DFT results

TaVS5 (I4mm) by PET-MAD-S 1.6 (machine-learned potential) -> unit-cell volume 442.6 Å³, number of formula units Z 2
Co2GaGe2 (#164) by SevenNet-l3i5 (machine-learned potential) -> conventional cell volume (Z = 1) 69.65 Å³, volume per atom 13.93 Å³
rhombohedral ZIS by rVV10 -> volume of the conventional unit cell (hexagonal axes, 21 atoms) 499.6 Å³
Ta3VN4O4 (Cm) by SevenNet-l3i5+D3(BJ) (machine-learned potential) -> unit cell volume 318.2 Å³, number of atoms in the cell 24, volume per atom 13.26 Å³
La2CdZnBi2O2 (#115) by HSE -> volume of the conventional unit cell 185.5 Å³, number of formula units Z 1
Hg3SbI2Cl (Pm) by r2SCAN+rVV10 -> conventional cell volume (Z = 1) 242.9 Å³
Ca2NbN3 (#36) by r2SCAN+rVV10 -> volume of the unit cell (24 atoms) 338.9 Å³
WMo4Si3 (I4/mcm) by PET-OMat-S (machine-learned potential) -> unit-cell volume (Z = 4) 463.1 Å³, volume per atom 14.47 Å³
Ti3Te2Se (#12) by rev-vdW-DF2 (remark: doubtful: it relaxed to a cell whose proportions differ from the given one's by over 8%) -> conventional cell volume (24 atoms) 510.0 Å³
BaGa4 (#139) by MS-B86bl -> unit cell volume 228.3 Å³, number of formula units Z 2
In2Ga3N5 (#5) by GGA-PBE -> unit-cell volume 266.6 Å³, number of atoms in the cell 20
AlSnS2 (I4/mcm) by PET-OMat-S (machine-learned potential) -> unit-cell volume (16 atoms) 385.9 Å³
YNi3Ag2 (#191) by SevenNet-l3i5 (machine-learned potential) -> conventional cell volume 98.47 Å³, number of atoms in the cell 6
WReSb (#216) by r²SCAN -> volume of the unit cell 233.3 Å³, number of formula units Z 4
CoCu2Al7 (#128) by r²SCAN -> cell volume V (40 atoms) 571.2 Å³
Be2SSe (P-4m2) by r²SCAN -> cell volume V (4 atoms) 63.26 Å³
B4N3As (Amm2) by GGA-PBEsol -> unit cell volume 123.7 Å³, number of formula units Z 2
Cu3AuAl4 (#123) by r2SCAN+SOC -> unit cell volume 109.8 Å³, number of formula units Z 1
Cs2LiAlH6 (P-3m1) by r²SCAN -> unit-cell volume 162.5 Å³, number of atoms in the cell 10
HfBr2Cl (#38) by r2SCAN+D3(BJ) -> unit-cell volume (Z = 4) 466.8 Å³
BiAsS3 (Pnma) by r2SCAN+rVV10 -> cell volume V 495.6 Å³, number of formula units Z 4
α-HAlO2 by GGA-PBEsol -> volume of the conventional unit cell (16 atoms) 116.9 Å³
rocksalt lanthanum phosphide by HSE06+D3 -> unit cell volume 211.4 Å³, number of atoms in the cell 8, volume per atom 26.42 Å³
NaSr2Zr4Zn12 (#160) by r2SCAN+rVV10 -> unit-cell volume (hexagonal axes, Z = 3) 1183 Å³